First-principles data

formula & space group & functional & remark & net magnetic moment [μB per formula unit] \\
\hline
Fe3Ir & P63/mmc & DFT-r2SCAN & - & 0.00 \\
BiPbCsF$_{6}$ & C2/m & DFT-r2SCAN & - & 0.00 \\
Na$_{9}$N$_{3}$I$_{8}$ & P-31m & DFT-PBE & - & 0.00 \\
Ag$_{2}$SiAs$_{2}$ & I-42d & r²SCAN+rVV10 & - & 0.00 \\
TiRaO$_{3}$ & C222$_{1}$ & DFT-r2SCAN & - & 0.00 \\
NdTc4Si2 & Cmmm & DFT-r2SCAN & 4f moments left out & 0.00 \\
LaBr$_{2}$ & I4/mmm & r²SCAN+rVV10 & - & 0.00 \\
Lu$_{2}$SrO$_{2}$F$_{4}$ & Aea2 & r²SCAN+rVV10 & - & 0.00 \\
β-CrHgO$_{4}$ & - & DFT-PBE & - & 0.00 \\
TaVO$_{4}$ & Cmc2$_{1}$ & DFT-r2SCAN & - & 0.00 \\
TaNaN$_{2}$ & Cm & DFT-HSE06 & - & 0.00 \\
Be$_{6}$Si$_{3}$N$_{8}$ & P-4m2 & DFT-PBE & - & 0.00 \\
half-Heusler NiVSb & - & DFT-PBEsol & - & 1.97 \\
gadolinium orthoferrite (GdFeO3) & - & DFT (LDA) & - & 1.0 \\
ZnBa$_{2}$F$_{6}$ & Cmce & DFT-r2SCAN & - & 0.00 \\
Cs2RuF2I4 & I4/mmm & r²SCAN0 & another spin order may be lower & 2.00 \\
NiCo$_{3}$Nb$_{2}$Si$_{4}$ & C222 & DFT-PBEsol & - & 0.28 \\
Al$_{7}$Ag$_{16}$B$_{8}$AsO$_{32}$ & I-4 & DFT-HSE06 & - & 0.00 \\
LiBe$_{4}$H$_{27}$B$_{6}$ & P4$_{2}$ & DFT-r2SCAN & - & 0.00 \\
Hf$_{2}$GaInN$_{2}$Cl$_{2}$ & P-3 & r²SCAN+rVV10 & - & 0.00 \\
V$_{2}$ZrC & Cmmm & r²SCAN+rVV10 & the magnetic order is undecided & 0.00 \\
NiCo$_{4}$Ru$_{5}$ & P4/m & BLYP & doubtful; another spin order may be lower & 3.58 \\
MnMg$_{6}$S$_{8}$ & Fm-3m & DFT-r2SCAN & - & 0.00 \\
Ti4MoMn5 & P4/mmm & DFT-r2SCAN & - & 0.00 \\
Tl$_{3}$S$_{2}$ & P2$_{1}$/m & r²SCAN+rVV10 & - & 0.00 \\
In$_{2}$MgP$_{4}$ & I-42d & r²SCAN+rVV10 & - & 0.00 \\
LiZnP & F-43m & DFT-r2SCAN & - & 0.00 \\
Ag4In4PoO4(SeO4)7 & Cm & r²SCANh & - & 0.00 \\
NiFe$_{2}$Mn & P4/mmm & DFT (LDA) & doubtful & 2.60 \\
CaSiO$_{3}$ & C2/c & DFT-r2SCAN & - & 0.00 \\
Mo$_{7}$Ta$_{16}$CrO$_{48}$ & P1 & r²SCAN+U & the magnetic order is undecided & 0.00 \\
CuSeS & P2$_{1}$3 & r²SCAN+rVV10 & - & 0.00 \\